With GGA-PBEsol, we obtain for RuMoZr (space group I4mm) a lowest optical-branch frequency at the BZ center (negative for an imaginary mode) of 141.7 cm^-1, a ρph(300 K) in the ab plane of 32.85 μΩ·cm, a c-axis ρe-ph at 300 K of 52.06 μΩ·cm, an e-ph coupling constant of 0.618 and an electronic mean free path at T = 300 K of 3.972 nm.
With HSE06 hybrid DFT, we obtain for a (10-10) slab of Al₃ScC₃ (space group P6₃/mmc) (terminated by Al₂C (out of Al₃C₃) over AlC₂ (out of Al₃C₃) and 2 Sc, from the bulk band edges) a surface ionization potential (IP) of 4.1 eV.
With r2SCAN meta-GGA, we obtain for MnTa₃B₇ (space group Cmcm) a computed band-gap energy of 0.0 eV.
Calculations on CdTm₂Ge₂ (space group P4/mbm) with HSE06 hybrid DFT yield an undoped conductivity σ divided by scattering time τ at 300 K of 220 ×10¹⁸ per Ω m s, an undoped conductivity σ divided by scattering time τ at 600 K of 220 ×10¹⁸ per Ω m s and an undoped conductivity σ divided by scattering time τ at 900 K of 220 ×10¹⁸ per Ω m s.
With r2SCAN meta-GGA, we obtain for YVGe (space group P4/nmm) a per-atom electron population of the occupied Ge(4p) states of 3.2 and a Ge 4p-band center vs. EF (occupied states) of -2.57 eV.
With rev-vdW-DF2, we obtain for orthorhombic SiS₂ a lowest optical-branch frequency at the BZ center (negative for an imaginary mode) of 84.81 cm^-1.
With DD-RSH-CAM, we obtain for Cu vacancy in CuInHfS4 (space group Imma) a (0/+) thermodynamic transition level above the valence band edge of 0.00 eV, a (0/+) thermodynamic transition level below the conduction band edge of 1.65 eV, a (-/0) thermodynamic transition level above the valence band edge of 0.02 eV and a (-/0) thermodynamic transition level below the conduction band edge of 1.63 eV.
Calculations on BiAu₂BaSb (space group P4/nmm) with r2SCAN+rVV10 yield a crystal density of 10.5 g/cm3.
Calculations on ordered ZnS₀.₆Se₀.₄ (space group R3m) with r2SCAN meta-GGA yield a lattice parameter a of 3.885 Å, a c of 47.72 Å, a crystal density of 4.641 g/cm3, a mean nearest-neighbor separation of 2.361 Å, a shortest Se nearest-neighbour distance of 2.414 Å and a longest center-to-vertex distance in the Se coordination polyhedron of 2.459 Å.
Calculations on InBiBa₂S₅ (space group Cmc2₁) (at a temperature of 600 K) with r2SCAN+rVV10 yield a median mean free path Λ of thermal energy carriers of 10 nm, a median group velocity vg of the heat carriers of 1.8 km s⁻¹ and a κ-weighted median phonon relaxation time of 5.5 ps.
With r2SCAN+rVV10, we obtain for P63/mmc Ta3AlC2(0001) on C2/m Ni3Sn4(100) a shortest interfacial contact distance of 2.43 Å.
Calculations on BiS₂H (space group Pnma) with r2SCAN+rVV10 yield an effective mass of electrons of 0.44 mₑ.
With r2SCAN+rVV10, we obtain for In₂IrLi (space group Fm-3m) a compression modulus of 123 GPa.
With MACE-MPA-0 (machine-learned potential), we obtain for GaIn₄P₃Sb₂ (space group R3m) (P = 4 GPa) (remark: without LO-TO splitting) a highest-frequency Γ mode without LO–TO splitting of 338 cm^-1.
Calculations on InHf₃N (space group Cmcm) with r2SCAN meta-GGA yield an atomic volume of 18 A^3/atom.
Calculations on a (101) slab of CaGeP₂O₈ (space group C2/m) (terminated by 2 O over 2 O and P, from the bulk band edges) with HSE06 hybrid DFT yield a surface ionization potential (IP) of 8.8 eV.
With QSGW with the vertex, we obtain for rhombohedral SbI3 (space group R-3) (on the r2SCAN+rVV10 structure) a computed Eg (direct) of 3.07 eV. In experiments on it, the band gap is 2.3 eV.
With GGA-PBEsol, we obtain for Sc3AsS2 (space group Immm) a lowest optical-branch frequency at the BZ center (negative for an imaginary mode) of 119.2 cm^-1.
Calculations on CuPt₂Ge (space group Cmcm) with r2SCAN meta-GGA yield a compression modulus of 187 GPa.
Calculations on holes in the valence band of orthorhombic PbO with HSE06 + SOC yield a S (900 K, doping 1e+18 cm⁻³) of 846 μV/K, a S (900 K, doping 1e+19 cm⁻³) of 648 μV/K, a S (900 K, doping 1e+20 cm⁻³) of 449 μV/K and a S (900 K, doping 1e+21 cm⁻³) of 252 μV/K.
With GGA-PBEsol, we obtain for a neutral Se vacancy (V_Se) in InYSe₃ (space group R-3) (relative to the pure elements, supercell of 30 atoms) a defect formation enthalpy ΔHf of 2.1 eV.
Calculations on ZnRu₂La₆ (space group C2/m) with r2SCAN meta-GGA yield a g(EF) of 0.88 per eV per atom.
Calculations on YRh2Bi2 (space group Pmmn) with r2SCAN meta-GGA yield a volume-normalised absorption cross-section of a small spherical particle in water over 400–700 nm of 16 μm²/μm³ and a volume-normalised absorption cross-section of a small spherical particle in water over 700–1350 nm of 5.1 μm²/μm³.
Calculations on hexagonal MnK₂F₆ with r2SCAN+U yield an average Bader volume of K of 18.3 Å³, an average Bader volume of Mn of 6.1 Å³ and an average Bader volume of F of 14.4 Å³.